Simulation summary

Formula  Symmetry  Method  Result
LaOsGe2  P21/m  DFT-r2SCAN  crystal density 9.42 g/cm3; decomposition energy (negative if stable) -6 meV/atom; cohesive energy 5.54 eV/atom; density of states at the Fermi level 0.32 per eV per atom
NaCuCl2  R-3m  DFT-PBE  crystal density 2.32 g/cm3; decomposition energy (negative if stable) 13 meV/atom; cohesive energy 3.00 eV/atom
Sr3ZnSb2O9  P-3m1  DFT-r2SCAN  crystal density 6.18 g/cm3; decomposition energy (negative if stable) 21 meV/atom; cohesive energy 4.82 eV/atom
CaOs2B2  Fddd  DFT-r2SCAN  crystal density 9.99 g/cm3; decomposition energy (negative if stable) 50 meV/atom; cohesive energy 6.40 eV/atom; density of states at the Fermi level 0.52 per eV per atom